DFT results

We ran r2SCAN+rVV10 on RbInP2S7 (space group C2) and found that its E_above_hull is 0.0 meV atom⁻¹, its E_coh is 3.58 eV/atom and its density is 2.93 g/cm3.

We ran r2SCAN+rVV10 on Zn₃BeTe₄ (space group I4̄2m) and found that its E_above_hull is 6 meV atom⁻¹, its E_coh is 2.88 eV/atom, its density is 5.59 g/cm3 and its ΔEf with SOC is -0.500 eV/atom.

When GeSe (space group Pmmn) is calculated with r2SCAN meta-GGA, the E_above_hull is 85 meV atom⁻¹, the E_coh is 3.36 eV/atom and the density is 5.30 g/cm3. Measurements on GeSe (Pnma) find a cohesive energy of 642 kJ/mol (heats of formation). Measurements on GeSe (orthorhombic, Pnma) find a density of 5.6 g/cm³ (298 K).

When C18H10S2 (space group P21/c) is calculated with r2SCAN+rVV10, the E_above_hull is 143 meV atom⁻¹, the E_coh is 5.57 eV/atom and the density is 1.60 g/cm3.